Simulation summary

We ran phonons alone in PBEsol, at 300 K on Na2Sr2N (P-3m1) and found that its electron mean free path at 300 K is 20.8 nm.